{"formula": "Na3Li3Cr2F12 (garnet, Ia-3d, Z = 8, X-ray powder diffraction)", "source": "lab-measured", "unit cell volume": "1874 Å³, or 11.71 Å³ per atom"}